[DFT (r2SCAN)] NaBaNb2O6 (P4/mmm): ρ(300 K) for 8 nm × 8 nm wire (r2SCAN, SOC-corrected where applicable) = 30.3 micro-ohm cm, electron mean free time in the Drude model at 300 K = 21.4 fs, electrical resistivity due to phonon scattering at 77 K in the Ziman approximation, using r2SCAN with any correction for spin-orbit interaction = 0.95 micro-ohm cm, intraband plasma energy at the r2SCAN level = 3.74 eV, phonon-limited TCR at 300 K (r2SCAN, including any SOC correction) = 0.496 % per K, maximum-to-minimum directional resistivity ratio from r2SCAN with any spin-orbit coupling correction = 1.06
[DFT (r2SCAN)] CaCu5-type Cu5Y (P6/mmm): ρ(300 K) for 8 nm × 8 nm wire (r2SCAN, SOC-corrected where applicable) = 10.6 micro-ohm cm, electron mean free time in the Drude model at 300 K = 15.4 fs, electrical resistivity due to phonon scattering at 77 K in the Ziman approximation, using r2SCAN with any correction for spin-orbit interaction = 1.50 micro-ohm cm, intraband plasma energy at the r2SCAN level = 6.08 eV, phonon-limited TCR at 300 K (r2SCAN, including any SOC correction) = 0.355 % per K, maximum-to-minimum directional resistivity ratio from r2SCAN with any spin-orbit coupling correction = 2.19